First-principles data

- NbV2O6 [C2/m]: r²SCAN+U (remark: the magnetic order is undecided) net magnetic moment 3.00 μB/formula unit
- Be2PN3 [Cc]: DFT (r2SCAN) net moment 0.00 μB per formula unit
- pyrite-type SnN<sub>2</sub>: DFT (r2SCAN) magnetic moment per formula unit 0.00 μB
- AcMn2O6 [P-31m]: r²SCAN+U magnetic moment 5.00 μB per formula unit
- YGaI [P-3m1]: r²SCAN+rVV10 net moment 0.00 μB per formula unit
- ZrTe4 [P4/mcc]: DFT (r2SCAN) net magnetic moment per formula unit 0.00 μB
- layered perovskite BaHoCo<sub>2</sub>O<sub>5</sub> [P4/mmm]: DFT (r2SCAN) (remark: 4f moments left out) magnetic moment 0.00 μB/formula unit
- Mg<sub>2</sub>ZnY<sub>2</sub>Mn [I4mm]: AM05 (remark: another spin order may be lower) net moment 3.43 μB/formula unit
- NdAu2Si2 [I4/mmm]: DFT (PBEsol) (remark: not the ground state) total spin moment per formula unit 3.40 μB
- PaO<sub>2</sub>I [C2/m]: r²SCAN+rVV10 magnetic moment per formula unit 0.00 μB
- Mn6FeGaN2 [Fm-3m]: DFT (r2SCAN) magnetic moment 0.00 μB/formula unit
- Na<sub>2</sub>CoMnO<sub>4</sub> [P2/c]: PBE+U (remark: another spin order may be lower) magnetic moment 3.00 μB/formula unit
- Mn<sub>3</sub>Pd [Pm-3m]: DFT (PBEsol) (remark: not the ground state) total magnetic moment 1.66 μB per formula unit
- Mn2Rh6B [Fm-3m]: DFT (r2SCAN) (remark: other calculations of this phase find no net moment) net magnetic moment 8.35 μB/formula unit
- Cs<sub>2</sub>Sb<sub>3</sub> [Fmmm]: HSEsol magnetic moment per formula unit 0.00 μB
- wurtzite gallium arsenide [P6<sub>3</sub>mc]: DFT (r2SCAN) magnetic moment 0.00 μB per formula unit
- K<sub>3</sub>ScU<sub>2</sub>S<sub>6</sub> [C2/m]: r²SCAN+rVV10 net magnetic moment 6.0 μB/formula unit
- CdPdRh<sub>2</sub>O<sub>6</sub> [Cmmm]: DFT (r2SCAN) net moment 1.56 μB/formula unit
- Zr<sub>3</sub>Ni<sub>12</sub>In [P4/mmm]: DFT (r2SCAN) total magnetic moment 0.00 μB per formula unit
- Ba<sub>2</sub>NiN<sub>2</sub> [Fmmm]: DFT (r2SCAN) total spin moment 0.00 μB/formula unit
- LaAu<sub>2</sub>Si<sub>2</sub> [I4/mmm]: DFT (r2SCAN) total magnetic moment per formula unit 0.00 μB
- Na<sub>2</sub>Ge<sub>3</sub>P<sub>3</sub> [C2/m]: r²SCANh total magnetic moment 0.00 μB/formula unit
- KNaFe2Se4 [I-4]: r²SCAN+rVV10 net magnetic moment 0.00 μB per formula unit
- Ba<sub>5</sub>AgZn<sub>2</sub> [I4/mcm]: DFT (r2SCAN) net magnetic moment 0.27 μB per formula unit
- SrCoAl2 [Cmcm]: DFT (r2SCAN) magnetic moment per formula unit 0.00 μB
- IrCo<sub>4</sub> [I4/m]: DFT (PBEsol) total magnetic moment 5.05 μB per formula unit
- SrAg<sub>2</sub>SnO<sub>4</sub> [Pc]: DFT (r2SCAN) net moment per formula unit 0.00 μB
- Zn<sub>3</sub>BeSe<sub>4</sub> [P-43m]: hybrid DFT (HSE06) net magnetic moment 0.00 μB per formula unit
- GdCuSTe [R-3m]: hybrid DFT (HSE06) (remark: another spin order may be lower) magnetic moment 7.0 μB/formula unit
- CdAlSbTe [R3m]: r²SCAN+rVV10 total magnetic moment per formula unit 0.00 μB
- Ca<sub>3</sub>MgFe<sub>2</sub>O<sub>9</sub> [P-3m1]: TASK total magnetic moment 0.00 μB/formula unit
- MgCd<sub>4</sub>Se<sub>5</sub> [I-4]: hybrid DFT (HSE06) total spin moment per formula unit 0.00 μB